DFT results

Compound, Space group, Theory, Result
ordered ZrNbSn0.25Ge0.75, Amm2, PET-OMat-S (machine-learned potential), unit cell volume (24 atoms) 468.4 Å³
MgSn2Ge3O6, Pmm2, rVV10, unit cell volume 200.6 Å³; number of formula units Z 1; volume per atom 16.72 Å³
ZrW2TaSi8, C222, DFT (r2SCAN), unit cell volume 349.5 Å³; number of atoms in the cell 24; volume per atom 14.56 Å³
Ag4Cu3Ni2, C2/m, PET-OMat-S (machine-learned potential), unit cell volume (Z = 2) 255.1 Å³; volume per atom 14.17 Å³
Hf2ReIr, P4/mmm, DFT (r2SCAN), unit cell volume 69.20 Å³; number of atoms in the cell 4
calcite calcium carbonate, R-3c, DFT-PBEsol, "unit cell volume (hexagonal axes, 30 atoms) 364.7 Å³"
Ba2F2ClI, P4mm, PET-OMat-S (machine-learned potential), unit cell volume (6 atoms) 171.8 Å³; volume per atom 28.63 Å³
Ge5Te2, P-4m2, rev-vdW-DF2, unit cell volume (7 atoms) 193.1 Å³; volume per atom 27.58 Å³